Within LDA, ScCaSb (I4/mmm, tetragonal) is found to have a computed energy band gap of 0.00 eV.

Co$_{2}$NiTi (P4/mmm, tetragonal) (in the TiRhCo$_{2}$ lattice) was studied in mBEEF (remark: doubtful), where its computed energy band gap equals 0.00 eV.

BiCeNSe$_{2}$ (P4/nmm, tetragonal) was studied in HSE06, where its computed energy band gap equals 0.99 eV.

Within HSE06, La2YAs3 (I4/mmm) is found to have a computed energy band gap of 0.00 eV.